Calculated properties

At the r²SCAN+rVV10 level, Mg$_5$SiP$_2$ (space group C2/m) shows a magnetic moment per formula unit of 0.00 μB.

At the r²SCAN+rVV10 level, PbMg$_2$F$_6$ (space group P-31m) shows a magnetic moment per formula unit of 0.00 μB.

At the r²SCAN+rVV10 level, Rb$_2$O (space group R-3m) shows a magnetic moment per formula unit of 0.00 μB.

According to r²SCAN+rVV10, KCaPuCl$_6$ (space group P-31c) has a magnetic moment per formula unit of 5.00 μB.

According to r²SCAN+rVV10, RbSiH$_2$F$_3$ (space group R3m) has a magnetic moment per formula unit of 0.00 μB.

According to DFT (r2SCAN), Nb$_3$Cu$_2$As$_4$ (space group R3m) has a magnetic moment per formula unit of 0.00 μB.

According to DFT (r2SCAN), RbCaSb (space group P4/nmm) has a magnetic moment per formula unit of 0.00 μB.

At the DFT (r2SCAN) level, Li$_2$MgHfO$_4$ (space group P2/c) shows a magnetic moment per formula unit of 0.00 μB.

At the r²SCAN+D3(BJ) level, RuInI$_6$ (space group C2) shows a magnetic moment per formula unit of 1.00 μB.

According to vdW-DF3-opt2, Eu$_3$S$_4$ (space group I-43d) has a magnetic moment per formula unit of 19.00 μB.

At the r²SCAN+rVV10 level, SrGeO$_2$ (space group Pmmn) shows a magnetic moment per formula unit of 0.00 μB.

According to r²SCAN+rVV10, SnW$_2$Se$_6$ (space group C2/m) has a magnetic moment per formula unit of 0.00 μB.